Simulation summary

Fe<sub>2</sub>AlB<sub>2</sub> MAB phase
functional: PET-OMat-S (machine-learned potential)
volume of the unit cell (10 atoms): 90.49 Å³

orthorhombic PdSe2 in Pbca
functional: DFT (LDA)
unit cell volume (12 atoms): 226.3 Å³

MnRhSb in F-43m
functional: r2SCAN+rVV10
volume of the conventional unit cell: 224.4 Å³
number of atoms in the cell: 12
volume per atom: 18.70 Å³

Ba2ZnO3 in Immm
functional: DFT (LDA)
unit-cell volume (Z = 2): 200.9 Å³

Co7Pd2 in P-31m
functional: EAM (force field)
unit cell volume (Z = 1): 109.5 Å³
volume per atom: 12.16 Å³

Sn<sub>3</sub>GeO<sub>8</sub> in C2/m
functional: rigid-ion Morse (force field)
unit-cell volume: 270.7 Å³
number of formula units Z: 2

CoRu<sub>2</sub>PtNi<sub>3</sub> in Imm2
functional: PET-OMat-S (machine-learned potential)
cell volume: 173.8 Å³
number of atoms in the cell: 14

ordered Al<sub>0.25</sub>In<sub>0.5</sub>Ga<sub>0.25</sub>As in P-42m
functional: DFT-PBEsol
cell volume: 203.1 Å³
number of atoms in the cell: 8
volume per atom: 25.38 Å³

TiS (titanium(II) sulfide) in P-6m2
functional: DFT-PBEsol
unit-cell volume: 28.63 Å³
number of formula units Z: 1

ZnAl<sub>2</sub>P<sub>2</sub>S in Imm2
functional: DFT-r2SCAN
unit cell volume: 727.2 Å³
number of atoms in the cell: 36

tetragonal perovskite BTO
functional: DFT-HSE06
cell volume V (Z = 1): 64.55 Å³
volume per atom: 12.91 Å³

Al<sub>4</sub>BN<sub>4</sub>P in Cm
functional: DFT-PBEsol
volume of the unit cell (Z = 2): 214.6 Å³
volume per atom: 10.73 Å³

Cu<sub>3</sub>Ga<sub>2</sub>Al<sub>3</sub> in R3m
functional: DFT-r2SCAN
conventional cell volume (hexagonal axes, Z = 3): 360.0 Å³

ordered In<sub>0.5</sub>Ga<sub>0.5</sub>P<sub>0.5</sub>Sb<sub>0.5</sub> in Pmm2
functional: DFT (LDA)
unit-cell volume: 104.2 Å³
number of atoms in the cell: 4

Sn2S3Se in P1
functional: DFT (LDA)
remark: doubtful: it relaxed to a cell whose proportions differ from the given one's by over 8%
unit cell volume: 156.4 Å³
number of formula units Z: 1

InGa7N8 in P3m1
functional: GFN1-xTB (tight binding)
cell volume: 214.6 Å³
number of formula units Z: 1